- Al2AsSb(11-20) slab (P3m1), film 10.4 angstroms in thickness: r2SCAN+D3(BJ)+SOC (remark: doubtful: it includes the strain energy of another functional's geometry) surface energy 0.71 J/m2
- Bi2O2(TeO3) (Aem2), Te self-interstitial (Te_i), at the defect's most favorable μ limit: r2SCAN+rVV10 with HSE06 band edges formation energy with Fermi level in mid gap 2.08 eV
- C7H8N4S (P21): r2SCAN+rVV10 shear modulus 5.9 GPa, Young's modulus 15.1 GPa, Poisson ratio 0.29, density 1.52 g/cm³, hydrostatic bulk modulus 11.4 GPa, universal anisotropy index 3.3
- Ba2SrB18 (P4/mmm): r²SCAN interband ε2 (0.5 eV) 0.00, interband ε2 (0.75 eV) 0.01, interband ε2 (1 eV) 0.03, interband ε2 (1.25 eV) 0.05, interband ε2 (1.5 eV) 0.09, interband ε2 (2 eV) 1.9
- Ni2FePaO6 (R3): r2SCAN+U mean electron effective mass 23.00 m_e
- CuSnSbS4 (Imma), at 300 K: r²SCAN cubic forces at classical thermal displacements percent of harmonic 20, four phonon percent of heat carrying phonons scattering 11, tunnelling percent of conductivity 14
- FeCo4Ga (C2/m): r²SCAN electrons per atom (filled shells, Fe 3d) 6.7, band centre from the Fermi level (filled shells, Fe 3d) -3.32 eV, electrons per atom (filled shells, Co 3d) 7.8, band centre from the Fermi level (filled shells, Co 3d) -2.92 eV, electrons per atom (filled shells, Ga 4s) 1.2, band centre from the Fermi level (filled shells, Ga 4s) -7.83 eV
- MgHfIrAl (F-43m): GGA-PBEsol bulk modulus 157 GPa